crystal  space group  system  theory  result
C16H13Cl2N3S  C2/c  -  r²SCAN+rVV10  hole mass (at 3° from a) 34 m_e
BiNiRhSrSb  P4/nmm  applied [100]–[001] shear of +6.75%  r²SCAN-L  density of states within about 0.2 eV of the Fermi level 0.660 states/eV per atom